DFT results

Calculations on ZnMg$_2$O$_3$ in Immm (+2.4% shear strain between [010] and [100]) with DFT (PBEsol) yield a lowest optical-branch frequency at the BZ center (negative for an imaginary mode) of 158.9 cm-1, a mean phonon thermal conductivity κ$_{ph}$ at a temperature of 300 K of 15.90 W/(m·K) and an isotropic average of the lattice thermal conductivity tensor at 300 K in the absence of isotopic disorder of 16.29 W/(m·K).
With r2SCAN meta-GGA, we obtain for Ga$_3$InP$_3$Sb in P3m1 a lowest optical-branch frequency at the BZ center (negative for an imaginary mode) of 44.79 cm-1.
Calculations on CuNi$_2$Ti$_3$ in P$\bar{3}$m1 with MACE-MPA-0 (machine-learned potential) yield a lowest optical-branch frequency at the BZ center (negative for an imaginary mode) of 91.57 cm-1.
With rev-vdW-DF2, we obtain for InBNAs in Amm2 a lowest optical-branch frequency at the BZ center (negative for an imaginary mode) of 120.7 cm-1.